Calculated properties

According to DFT-r2SCAN, interfacial Se occupying the As site at the Pt(001)/GaAs(001) contact (0.78×10¹⁴/cm²) (remark: an idealized interface; this method failed its lab check on Si and Ge) has an n-type SBH modulation by the interfacial dopant, relative to the undoped contact of 0.03 eV.

At the DFT-r2SCAN level, O interstitial at the ZrSi2/Si interface with ZrSi2(010) ∥ Si(001) (1.69×10¹⁴/cm²) (remark: an idealized interface; this method failed its lab check) shows an n-type SBH modulation by the interfacial dopant, relative to the undoped contact of -0.05 eV.